First-principles data

Task: estimate the r2SCAN+rVV10 result for cubic antiperovskite SnBa3O.
Answer: unit cell volume 160.7 Å³, number of atoms in the cell 5 and volume per atom 32.13 Å³

Q: What does r2SCAN+SOC give for NaCl-type thorium mononitride?
A: The volume of the unit cell is 137.9 Å³, the number of formula units Z is 4 and the volume per atom is 17.23 Å³.